First-principles data

Compound & Symmetry & Method & Result \\
\hline
Mg$_3$CoPd$_2$In$_3$ & #189 & r²SCAN & unit cell volume 162.9 Å³; number of formula units Z 1 \\
Ge$_4$S$_3$Te & #160 & LDA+U & unit-cell volume (hexagonal axes) 552.4 Å³; number of formula units Z 3 \\
MgMn$_2$N$_2$ & #12 & r2SCAN+rVV10 & unit cell volume 103.6 Å³; number of formula units Z 2 \\
Au$_2$CuAg$_3$In$_8$ & #1 & r²SCAN & unit-cell volume (14 atoms) 305.9 Å³ \\
InSbS & #11 & vdW-DF2 & volume of the conventional unit cell (6 atoms) 192.5 Å³ \\
yttrium platinum bismuth (YPtBi) & #216 & r²SCAN & conventional cell volume 301.3 Å³; number of formula units Z 4 \\
In$_4$AlP$_3$Sb$_2$ & #119 & HSE06 & volume of the unit cell 562.0 Å³; number of atoms in the cell 20; volume per atom 28.10 Å³ \\
SbGaNAs & #6 & PBEsol & unit cell volume (16 atoms) 311.6 Å³; volume per atom 19.48 Å³ \\